Q: What does r2SCAN+rVV10 give for C6H20BGaO [P-1]?
A: The nearest-neighbour H–C distance is 1.09 Å, the nearest-neighbour H–B distance is 1.20 Å, the nearest-neighbour C–O distance is 1.45 Å and the nearest-neighbour Ga–H distance is 1.83 Å.

Q: What does r2SCAN+rVV10 give for ZnLaCsTe₃ [Cmcm, #63]?
A: The nearest-neighbour Zn–Te distance is 2.64 Å, the nearest-neighbour La–Te distance is 3.18 Å and the nearest-neighbour Cs–Te distance is 3.81 Å.

Task: estimate the r2SCAN result for In₉Pt₁₃ [C2/m, #12].
Answer: nearest-neighbour Pt–In distance 2.68 Å

Q: What does r2SCAN give for AgSrBaGe₃ [Fmmm, #69]?
A: The nearest-neighbour Ge–Ge distance is 2.50 Å, the nearest-neighbour Ag–Ge distance is 2.53 Å, the nearest-neighbour Ba–Ge distance is 3.44 Å and the nearest-neighbour Sr–Ge distance is 3.49 Å.

Task: estimate the r2SCAN+rVV10 result for RuEuB [P4/nmm, #129].
Answer: nearest-neighbour Ru–B distance 2.10 Å and nearest-neighbour Eu–B distance 3.06 Å

Q: What does r2SCAN+rVV10 give for Ba5In2Sb6 [Pbam]?
A: The nearest-neighbour In–Sb distance is 2.87 Å, the nearest-neighbour Sb–Sb distance is 2.87 Å and the nearest-neighbour Ba–Sb distance is 3.50 Å.

Task: estimate the r2SCAN result for Zn₄Ag₃Sc [P4/mmm, #123].
Answer: nearest-neighbour Ag–Zn distance 2.71 Å and nearest-neighbour Sc–Zn distance 2.81 Å

Q: What does r2SCAN+rVV10 give for CeTl₂Cl₆ [P2₁/c, #14]?
A: The nearest-neighbour Ce–Cl distance is 2.62 Å and the nearest-neighbour Tl–Cl distance is 3.20 Å.

Q: What does r2SCAN+U+rVV10 give for FeCuBr₃Cl [P1, #1]?
A: The nearest-neighbour Fe–Cl distance is 2.24 Å, the nearest-neighbour Cu–Cl distance is 2.28 Å and the nearest-neighbour Fe–Br distance is 2.37 Å.

Q: What does r2SCAN give for Ti6Ge2As [P-62m]?
A: The nearest-neighbour Ti–As distance is 2.51 Å and the nearest-neighbour Ti–Ge distance is 2.59 Å.

Task: estimate the r2SCAN result for pyrargyrite (silver thioantimonite) [R3c, #161].
Answer: nearest-neighbour Ag–S distance 2.44 Å and nearest-neighbour Sb–S distance 2.47 Å

Q: What does r2SCAN give for Sr2MnZn3Ge4 [P-4m2]?
A: The nearest-neighbour Zn–Ge distance is 2.51 Å, the nearest-neighbour Mn–Ge distance is 2.61 Å and the nearest-neighbour Sr–Zn distance is 3.32 Å.

Task: estimate the r2SCAN result for BaPt3Cu2 [P6/mmm].
Answer: nearest-neighbour Pt–Cu distance 2.60 Å and nearest-neighbour Ba–Cu distance 3.19 Å

Q: What does r2SCAN give for TbSb2O4Cl [P4/mmm]?
A: The nearest-neighbour Sb–O distance is 2.16 Å, the nearest-neighbour Tb–O distance is 2.36 Å and the nearest-neighbour Sb–Cl distance is 3.31 Å.

Q: What does r2SCAN+U give for Ti3VO8 [C222]?
A: The nearest-neighbour V–O distance is 1.90 Å and the nearest-neighbour Ti–O distance is 1.94 Å.

Q: What does r2SCAN+rVV10 give for Bi₂AuCuEu₂ [P3m1, #156]?
A: The nearest-neighbour Cu–Bi distance is 2.75 Å, the nearest-neighbour Au–Bi distance is 2.79 Å, the nearest-neighbour Eu–Au distance is 3.20 Å and the nearest-neighbour Eu–Cu distance is 3.23 Å.

Task: estimate the r2SCAN result for NiCo₄Sc₅ [P4/mmm, #123].
Answer: nearest-neighbour Sc–Co distance 2.69 Å and nearest-neighbour Sc–Ni distance 2.74 Å

Q: What does r2SCAN+U+rVV10 give for NpMnNaBr₆ [P3̄1c, #163]?
A: The nearest-neighbour Mn–Br distance is 2.70 Å, the nearest-neighbour Np–Br distance is 2.89 Å and the nearest-neighbour Na–Br distance is 2.96 Å.

Task: estimate the r2SCAN result for BeCoNpP₂ [I4̄m2, #119].
Answer: nearest-neighbour Be–P distance 2.20 Å, nearest-neighbour Co–P distance 2.20 Å and nearest-neighbour Np–P distance 2.95 Å

Task: estimate the r2SCAN result for In₂ScY₄ [R3̄m, #166].
Answer: nearest-neighbour Y–In distance 3.07 Å and nearest-neighbour Y–Sc distance 3.28 Å

Q: What does r2SCAN give for MgCoNiAl [F-43m]?
A: The nearest-neighbour Co–Al distance is 2.53 Å, the nearest-neighbour Mg–Co distance is 2.53 Å and the nearest-neighbour Mg–Ni distance is 2.53 Å.

Q: What does r2SCAN give for potassium tetracyanopalladate(II) [P2₁/c, #14]?
A: The nearest-neighbour C–N distance is 1.16 Å, the nearest-neighbour Pd–C distance is 1.98 Å and the nearest-neighbour K–N distance is 2.80 Å.

Task: estimate the r2SCAN+rVV10 result for (NH4)2HPO4 [P21/c].
Answer: nearest-neighbour H–O distance 1.01 Å, nearest-neighbour N–H distance 1.03 Å and nearest-neighbour P–O distance 1.53 Å

Task: estimate the r2SCAN result for AuRhNb [I4mm, #107].
Answer: nearest-neighbour Nb–Rh distance 2.68 Å and nearest-neighbour Rh–Au distance 2.77 Å

Q: What does r2SCAN+rVV10 give for KLaS2 [R-3m]?
A: The nearest-neighbour La–S distance is 2.91 Å and the nearest-neighbour K–S distance is 3.23 Å.

Q: What does r2SCAN+rVV10 give for GeAs₄S₈ [F4̄3m, #216]?
A: The nearest-neighbour Ge–S distance is 2.22 Å and the nearest-neighbour As–S distance is 2.43 Å.

Task: estimate the r2SCAN result for Pt₃Sc₂Ge₂ [Pbam, #55].
Answer: nearest-neighbour Pt–Ge distance 2.47 Å and nearest-neighbour Sc–Ge distance 2.85 Å

Q: What does r2SCAN give for Ti4In2CN [P-3m1]?
A: The nearest-neighbour Ti–N distance is 2.10 Å, the nearest-neighbour Ti–C distance is 2.12 Å and the nearest-neighbour Ti–In distance is 2.99 Å.

Task: estimate the r2SCAN result for ZnPd₄V [P4/mmm, #123].
Answer: nearest-neighbour Pd–Zn distance 2.60 Å and nearest-neighbour V–Pd distance 2.67 Å

Q: What does r2SCAN give for GaTaO4 [Pbcn]?
A: The nearest-neighbour Ta–O distance is 1.91 Å and the nearest-neighbour Ga–O distance is 1.94 Å.

Task: estimate the r2SCAN+rVV10 result for Rb2KNpS4 [P2/m].
Answer: nearest-neighbour Np–S distance 2.51 Å, nearest-neighbour K–S distance 3.08 Å and nearest-neighbour Rb–S distance 3.20 Å

Q: What does r2SCAN give for InZn₂Sc₂ [P4/mbm, #127]?
A: The nearest-neighbour Zn–Zn distance is 2.51 Å, the nearest-neighbour Zn–In distance is 2.81 Å and the nearest-neighbour Sc–Zn distance is 2.82 Å.